Within DFT-r2SCAN, the (201) facet of Fe13Rh3 in P4/mmm, #123 is found to have a surface energy per unit area of 2.55 J/m2.